Computed values

Within r2SCAN+rVV10, Er7IrI12 (space group R-3) is found to have a mean atoms-in-molecules (AIM) basin volume for Er of 17.3 Å3, a mean atoms-in-molecules (AIM) basin volume for Ir of 38.3 Å3 and a mean atoms-in-molecules (AIM) basin volume for I of 46.6 Å3.
Within r2SCAN+rVV10, SnHPO4 (space group P21/c) is found to have a mean atoms-in-molecules (AIM) basin volume for Sn of 22.9 Å3, a mean atoms-in-molecules (AIM) basin volume for H of 1.3 Å3, a mean atoms-in-molecules (AIM) basin volume for P of 2.8 Å3 and a mean atoms-in-molecules (AIM) basin volume for O of 15.2 Å3.
Within r2SCAN, Fr3NbF7 (space group Cm) is found to have a mean atoms-in-molecules (AIM) basin volume for Fr of 41.6 Å3, a mean atoms-in-molecules (AIM) basin volume for Nb of 10.6 Å3 and a mean atoms-in-molecules (AIM) basin volume for F of 16.1 Å3.
Within r2SCAN+rVV10, Y5AuSb2 (space group Pnma) is found to have a mean atoms-in-molecules (AIM) basin volume for Y of 19.1 Å3, a mean atoms-in-molecules (AIM) basin volume for Au of 40.2 Å3 and a mean atoms-in-molecules (AIM) basin volume for Sb of 41.8 Å3.